DFT results

[PET-OMat-S (machine-learned potential)] HfW2Ge3Si3 (I4mm): cell volume V = 275.6 Å³, number of formula units Z = 2
[LDA] CoCu (P-6m2): unit cell volume (2 atoms) = 21.02 Å³, volume per atom = 10.51 Å³
[r2SCAN+rVV10] monoclinic lithium indium chloride: cell volume V (Z = 2) = 408.8 Å³, volume per atom = 20.44 Å³
[r²SCAN] Hf2CoIn (Fm-3m): unit cell volume (Z = 4) = 301.0 Å³, volume per atom = 18.81 Å³